Computed values

DFT-r2SCAN predicts that intermetallic FeCoPdNi (P4mm) (remark: another spin order may be lower) has a net moment of 5.84 μB/formula unit. DFT-r2SCAN gives FePtO3 (iron platinum oxide) (R-3) (remark: not the ground state) a magnetic moment of 0.00 μB/formula unit. DFT-r2SCAN gives Nb3Sb (niobium antimonide) (I-42m) a magnetic moment of 0.00 μB per formula unit. DFT-r2SCAN predicts that Cu2WO4 (copper tungsten oxide) (P-1) has a magnetic moment per formula unit of 0.00 μB. DFT-r2SCAN gives intermetallic FeRh3Al2 (P4/mmm) a magnetic moment per formula unit of 4.40 μB. PBE+U predicts that PbMnTi2O6 (P4/mmm) (remark: another spin order may be lower) has a magnetic moment of 5.0 μB per formula unit. DFT-r2SCAN predicts that AgRe2O8 (silver rhenium oxide) (P-4m2) has a magnetic moment per formula unit of 0.00 μB. DFT-r2SCAN predicts that cubic Lu2O3 has a net magnetic moment of 0.00 μB per formula unit.